First-principles data

[r²SCAN] strontium titanium oxide (SrTiO3) (R-3, no. 148): mean Bader charge (Sr) = 1.61 e, mean Bader charge (Ti) = 2.31 e, mean Bader charge (O) = -1.31 e
[HSE06] GdCu, (110)-oriented film, ca. 12 Å thick, outermost copper exchanged for magnesium: density of states within about 0.2 eV of the Fermi level = 0.706 states/eV per atom, spin polarisation near the Fermi level = 24.46 %, largest spin moment on one atom = 7.388 μB
[r2SCAN shifted to the HSE06 gap] Li4(OH)3Cl (P21/m, no. 11): refractive index at 589 nm (along b) = 1.50, refractive index at 589 nm (at 41° from a) = 1.50, refractive index at 589 nm (at 37° from c) = 1.51
[r2SCAN+rVV10 shifted to the HSE06 gap] C4H14I6N2Pb (P21/c, no. 14): refractive index at long wavelengths = 2.05, electronic permittivity = 4.20, refractive index at 589 nm = 2.18, birefringence at long wavelengths = 0.117, birefringence at 589 nm = 0.131, Abbe number = 9.3
[r2SCAN+SOC] SnGeBi2Te5 (R3m, no. 160) (remark: doubtful: it includes the strain energy of another functional's geometry): formation energy = -0.15 eV per atom
[r²SCAN] Sc2CoPd (P4/mmm, no. 123): electrons per atom (filled shells, Sc 3d) = 1.9, band centre from the Fermi level (filled shells, Sc 3d) = -2.15 eV, electrons per atom (filled shells, Co 3d) = 7.8, band centre from the Fermi level (filled shells, Co 3d) = -2.06 eV, electrons per atom (filled shells, Pd 4d) = 9.2, band centre from the Fermi level (filled shells, Pd 4d) = -3.96 eV
[r²SCAN] Rh10GeAs4(11-20) slab (R-3m, no. 166): surface energy = 1.67 J/m²
[r2SCAN+rVV10] SnSb4Se7 (P-3m1, no. 164): gap slope with pressure = -133 meV/GPa, calculated gap slope with log volume = 4.54 eV, calculated least direct gap slope with log volume = 4.54 eV, hydrostatic bulk modulus = 34.1 GPa
[HLE16] Rb2NbSeCl5 (I4mm), at 6 GPa: mean electronic relative permittivity = 3.783, long-wavelength refractive index (mean over directions) = 1.945
[r²SCAN] SrIr2Si2 (P4/nmm, no. 129): permittivity at 633 nm (ε1) = -5.1, permittivity at 633 nm (ε2) = 13
[r2SCAN+rVV10] K2Rh2USe6 (C2/m, no. 12): electron density of states mass = 2.3 m_e, effective density of conduction states at 300 K = 8.7e+19 per cm³, distance to the next conduction band of its spin = 0.28 eV, hole mass = 40 m_e, hole density of states mass = 15 m_e, effective density of valence states at 300 K = 1.5e+21 per cm³
[r2SCAN+rVV10 with HSE06 band edges] ordered Hg0.5Cd0.5S (Pmn21, no. 31), Sm on the Hg site (remark: 4f levels left out): transition level above valence band (+1/0) = 1.23 eV, transition level below conduction band (+1/0) = 0.01 eV
[r2SCAN+U] Lu3Ni5O12 (Ia-3d): bulk modulus = 173 GPa
[r²SCAN] ScCoIn (Cmcm): interband ε2 (0.5 eV) = 42, interband ε2 (0.75 eV) = 32, interband ε2 (1 eV) = 26, interband ε2 (1.25 eV) = 19, interband ε2 (1.5 eV) = 16, interband ε2 (2 eV) = 15
[r²SCAN] LiRuO3 (R-3, no. 148): density = 4.91 g/cm³, energy above competing phases = 26 meV/atom, cohesive energy = 4.73 eV/atom
[r²SCAN] Hf9Mo4As (P63/mmc) (remark: metallic, and in good metals electrons carry most of the heat): bulk over shear modulus = 2.28, longitudinal sound speed = 4.33 km/s, transverse sound speed = 2.28 km/s, mean sound speed = 2.55 km/s, Debye temperature = 279 K, minimum lattice thermal conductivity = 0.67 W/(m K)
[HSE06] non-crystalline silicon-arsenic-tellurium-selenium (9 at.% Si, 35 at.% As, 41.4 at.% Te and 14.6 at.% Se) (remark: a learned potential made the glass): calculated gap without tail states = 1.617 eV
[r²SCAN] Cu2TiSe3 (C2/m, no. 12): formation energy = -0.76 eV per atom
[MS-PBEl] NpIr2Si2 (P4/nmm, no. 129), +1.5% [001] uniaxial strain (remark: not the ground state): net magnetic moment = 0.72 μB per atom
[r²SCAN] MgHf2ZrIr4 (R-3m, no. 166): volume = 17.1 Å³ per atom
[r2SCAN+U] CaMnFeF6 (P42nm, no. 102): nearest neighbours (Fe–F) = 2.04 Å, nearest neighbours (Mn–F) = 2.09 Å, nearest neighbours (Ca–F) = 2.21 Å
[r2SCAN+rVV10] CdGaSbTe (R3m), at 300 K: cubic forces at classical thermal displacements percent of harmonic = 20, four phonon percent of heat carrying phonons scattering = 21, tunnelling percent of conductivity = 1
[r²SCAN] orthorhombic praseodymium scandium oxide(100) slab: surface energy = 1.34 J/m²
[r2SCAN+rVV10] KCdSb (Pnma, no. 62): energy above hull = 0.0 meV/atom, cohesive energy = 2.20 eV/atom, density = 5.09 g/cm³, formation energy with spin-orbit coupling = -0.520 eV/atom
[r2SCAN+U] BaMn2(P2O7)2 (P-1, no. 2): distance to the next valence band of its spin = 0.67 eV
[r2SCAN+DMFT at 600 K with a fixed double counting, paramagnetic] TiCoPd2 (P4/mmm), double counting: fixed, bands: r2scan, kelvin: 600: paramagnet's gap by DMFT = 0.0 eV, paramagnet's largest lasting local moment along one axis by DMFT = 0.51 μB
[r²SCAN] L12 titanium trialuminide (Pm-3m, no. 221), O at an interstitial site: binding energy of one added O atom = 2.82 eV, volume that one added O atom takes up = 11.7 Å³, change of the cell's net moment with one O atom added = 0.00 μB
[r²SCAN] Ti3FeAl3Si2 (P-62m, no. 189): plasma frequency = 1.90 eV, rms Fermi velocity = 1.95 ×10⁵ m/s, resistivity times mean free path = 33.3 ×10⁻¹⁶ Ω m², lowest plasma frequency = 1.18 eV, highest plasma frequency = 2.17 eV, resistivity times mean free path along best axis = 27.6 ×10⁻¹⁶ Ω m²
[r²SCAN] Ca6Ir2Ag (Immm, no. 71): resistivity times mean free path along worst axis = 36.5 ×10⁻¹⁶ Ω m²
[r2SCAN+rVV10] P42/nmc HfO2(100) on F-43m TiPtSn(110): work of separation = 1.95 J/m², shortest distance across = 1.81 Å, interface dipole = -1.72 eV
[HSE06] TiPd2CuIn2 (P-3m1, no. 164): net magnetic moment = 0.00 μB per atom
[r²SCAN] Mg6ZnIn2 (P42/mnm, no. 136): formation energy = -0.07 eV per atom